Zn16ReP7N24 in P1, no. 1 by r²SCANh → unit cell volume (Z = 1) 509.8 Å³
CsRbBeI4 in P21/m, no. 11 by r²SCAN+rVV10 → unit cell volume 576.1 Å³, number of atoms in the cell 14
CuNiGa4S8 in P1, no. 1 by r2SCAN → unit cell volume 285.0 Å³, number of atoms in the cell 14, volume per atom 20.36 Å³
Er7FeI12 in R-3, no. 148 by r2SCAN → unit cell volume (hexagonal axes, 60 atoms) 2209 Å³, volume per atom 36.81 Å³